Br3Ce (space group P6_3/m) by r2SCAN+U -> N_v at 300 K 1.8e+21 per cm³, ΔE to next VB (same spin) 0.00 eV, energy distance to the opposite-spin VBM 0.59 eV